DFT results

compound; symmetry; theory; result
Zr6FeAs2; P-62m; DFT (PBEsol); "DOS within ~0.4 eV of EF 0.892 states/eV per atom; G_Hill 65.75 GPa; aggregate Young's modulus Y (VRH) 169.7 GPa; second-order elastic constant C11 218.0 GPa; second-order elastic constant C12 88.55 GPa; second-order elastic constant C13 101.8 GPa"
Hf2Ta3Al6; Cmmm; optB88-vdW; DOS within ~0.4 eV of EF 0.528 states/eV per atom